Task: estimate the r2SCAN+rVV10+SOC result for In2Ti5Ta (space group I4/mmm).
Answer: cell volume V 287.9 Å³ and number of formula units Z 2

Task: estimate the r2SCAN result for Fe8C (space group I4/mmm).
Answer: unit cell volume (Z = 2) 200.5 Å³ and volume per atom 11.14 Å³

Q: What does r2SCAN give for Tl2Pd6B (space group P4/mmm)?
A: The unit cell volume (Z = 1) is 142.1 Å³.

Task: estimate the r2SCAN+rVV10 result for PbTl2Te2 (space group P-3m1).
Answer: conventional cell volume (5 atoms) 178.2 Å³ and volume per atom 35.64 Å³

Task: estimate the r2SCAN+rVV10 result for CuCsTeS7 (space group P21).
Answer: conventional cell volume (40 atoms) 1133 Å³

Q: What does HSE06 give for WFe4 (space group I4/mmm)?
A: The unit cell volume is 130.4 Å³ and the number of formula units Z is 2.

Q: What does PBEsol+D4 give for CsBrCl2 (space group P63/mmc)?
A: The unit cell volume (Z = 2) is 382.1 Å³ and the volume per atom is 47.77 Å³.

Q: What does PET-OMat-S (machine-learned potential) give for Co2Np (space group Fd-3m)?
A: The unit cell volume is 328.2 Å³ and the number of atoms in the cell is 24.

Q: What does LDA give for CuAgScSi (space group F-43m)?
A: The conventional cell volume is 237.3 Å³ and the number of formula units Z is 4.

Task: estimate the PET-OMAD-S (machine-learned potential) result for Nb3ZrTa8 (space group C2/m).
Answer: cell volume 429.6 Å³ and number of atoms in the cell 24

Q: What does r2SCAN+rVV10 give for CsSbS2 (space group C2/c)?
A: The unit cell volume is 568.2 Å³ and the number of formula units Z is 4.

Q: What does PBEsol give for Co3Ge (space group Pm-3m)?
A: The conventional cell volume is 43.45 Å³ and the number of atoms in the cell is 4.

Q: What does r2SCAN give for Rh2NdAs (space group Cmcm)?
A: The unit-cell volume is 302.4 Å³, the number of atoms in the cell is 16 and the volume per atom is 18.90 Å³.

Task: estimate the LDA result for AlGaSb2 (space group P-4m2).
Answer: conventional cell volume 112.2 Å³, number of formula units Z 1 and volume per atom 28.04 Å³

Task: estimate the MACE-MPA-0+D3(BJ) (machine-learned potential) result for As4Se4I3Br (space group Cm).
Answer: unit cell volume (24 atoms) 701.2 Å³

Q: What does HSEsol give for AlCuNi (space group Imma)?
A: The unit cell volume is 145.7 Å³ and the number of formula units Z is 4.

Q: What does PBE+U give for FeK2As2O7 (space group P-421m)?
A: The unit cell volume (Z = 2) is 422.2 Å³.

Task: estimate the r2SCAN result for Al2NiTa6 (space group P-62m).
Answer: unit-cell volume (Z = 1) 150.4 Å³

Task: estimate the PBEsol result for Ti2N2O (space group C2/m).
Answer: unit cell volume (30 atoms) 291.6 Å³

Q: What does GFN1-xTB (tight binding) give for Si2GeSn (space group R3m)?
A: The conventional cell volume (hexagonal axes) is 295.0 Å³ and the number of atoms in the cell is 12.

Q: What does r2SCAN give for Y3O (space group R-3c)?
A: The conventional cell volume (hexagonal axes, 24 atoms) is 560.3 Å³.

Task: estimate the TM result for PtNb (space group Pmma).
Answer: unit cell volume (Z = 2) 64.01 Å³

Task: estimate the r2SCAN+rVV10 result for Zn3Co2 (space group I4/mmm).
Answer: cell volume V 123.2 Å³ and number of atoms in the cell 10

Q: What does r2SCAN+rVV10 give for Ra2BiTe (space group C2/m)?
A: The unit cell volume is 736.3 Å³, the number of atoms in the cell is 16 and the volume per atom is 46.02 Å³.

Task: estimate the LDA result for In3GaP3As (space group Pm).
Answer: unit cell volume (8 atoms) 192.3 Å³

Q: What does PBEsol give for Cr2WB3 (space group Cmcm)?
A: The unit cell volume is 214.7 Å³ and the number of atoms in the cell is 24.

Q: What does r2SCAN+rVV10 give for AuSbO (space group Pcca)?
A: The unit-cell volume (12 atoms) is 261.1 Å³.

Task: estimate the PBEsol result for LiNO3 (space group R-3c).
Answer: conventional cell volume (hexagonal axes) 283.4 Å³ and number of formula units Z 6

Q: What does N12 give for La4Se3S3 (space group Pmc21)?
A: The volume of the unit cell (20 atoms) is 516.0 Å³ and the volume per atom is 25.80 Å³.

Task: estimate the MS0 result for PbGe3Si2N8 (space group R-3m).
Answer: unit cell volume (hexagonal axes, Z = 3) 428.4 Å³

Q: What does PET-OMat-S (machine-learned potential) give for TiSiC2 (space group R3m)?
A: The volume of the conventional unit cell (hexagonal axes) is 143.1 Å³ and the number of formula units Z is 3.

Q: What does r2SCAN+SOC give for Si5GeSn4 (space group P1)?
A: The volume of the conventional unit cell is 257.4 Å³ and the number of atoms in the cell is 10.